triclinic Ce<sub>2</sub>Ge<sub>3</sub>O<sub>9</sub> (P-1) by r2SCAN+U -> ratio of bulk to shear moduli (K/G) 2.24, longitudinal sound velocity v<sub>L</sub> 6.20 km/s, transverse wave speed c<sub>T</sub> 3.28 km/s, Debye-averaged speed of sound 3.67 km/s, Θ<sub>D</sub> 472 K, glass limit of κ<sub>lat</sub> 1.3 W/m·K
tetragonal CuTl<sub>2</sub>CsCl<sub>5</sub> (I422) by r2SCAN+U+rVV10 -> mean Cu spin magnetic moment including the spin polarization it induces 1 μ_B
CsCl-type AlSc by r²SCAN -> electronic density of states at the Fermi level N(E<sub>F</sub>) 0.36 per eV per atom
monoclinic ZnGaInO<sub>4</sub> (P2/m), pair made of Mg at the Zn position and a Zn vacancy, ordered arrangement of the alloy atoms by HSE -> metastable (−/2−) charge transition level above the VBM 1.11 eV, metastable (−/2−) charge transition level below the CBM 1.87 eV
orthorhombic Nb<sub>3</sub>LiO<sub>8</sub> (Cmcm), O vacancy, 4c site (0, 0.92, 0.25) by r2SCAN with HSE06 band edges (remark: further charges may be stable) -> ZPL position for hole capture by a center of charge +1 3.70 eV
trigonal Co<sub>2</sub>Cu<sub>2</sub>In<sub>3</sub>Sb<sub>3</sub> (P3m1), Ru at the Co position (next to 1 Cu, 1 In and 6 Sb), site fraction 1/6 by r²SCAN -> substitutional energy -0.40 eV
Cmcm ScGe2(010) on F-43m ZnS(100) by r2SCAN+rVV10 (remark: this method failed a lab check: work of separation) -> interfacial work of separation 1.56 J m⁻²
tetragonal Ga<sub>4</sub>InZn<sub>3</sub>Sr<sub>2</sub> (P-4m2) by r²SCAN -> orbital-resolved DOS at E<sub>F</sub> for Sr 4d (eV⁻¹ per Sr atom) 0.31, orbital-resolved DOS at E<sub>F</sub> for Zn 3d (eV⁻¹ per Zn atom) 0.012, orbital-resolved DOS at E<sub>F</sub> for In 5s (eV⁻¹ per In atom) 0.031, orbital-resolved DOS at E<sub>F</sub> for In 5p (eV⁻¹ per In atom) 0.15, orbital-resolved DOS at E<sub>F</sub> for Ga 4s (eV⁻¹ per Ga atom) 0.039, orbital-resolved DOS at E<sub>F</sub> for Ga 4p (eV⁻¹ per Ga atom) 0.40